{"formula": "RbHfTiN₃", "sg": "Cmcm", "xc": "r2SCAN", "unit cell volume (24 atoms) [Å³]": 344.2}
{"formula": "In₃Ga₄AlAs₈", "sg": "Pm", "xc": "PBE", "unit cell volume [Å³]": 413.6, "number of formula units Z": 1, "volume per atom [Å³]": 25.85}
{"formula": "SrPd₇ClF₁₅", "sg": "R3", "xc": "r2SCAN", "unit cell volume (hexagonal axes, 72 atoms) [Å³]": 977.0}
{"formula": "Zr₂CoNi₃Si₄", "sg": "C222", "xc": "r2SCAN", "unit cell volume (Z = 2) [Å³]": 271.0}